When IrCaNaH6 [P4/nmm] ((001) biaxial strain, ε = +1.6%) is calculated with HSE06 hybrid DFT, the average electron effective mass is 0.53 mₑ.